trigonal CaRhO6Br [P312, trigonal], -2.4% biaxial strain in the (0001) plane by BLYP -> ΔE vs. the undeformed cell 12.58 meV atom⁻¹, half-trace of the in-plane stress tensor (compression negative) -6.260 GPa
tetragonal TiPt7 [I4/mmm, tetragonal], +1% biaxial strain in the (001) plane by EAM (force field) -> ΔE vs. the undeformed cell 1.755 meV atom⁻¹, half-trace of the in-plane stress tensor (compression negative) 1.792 GPa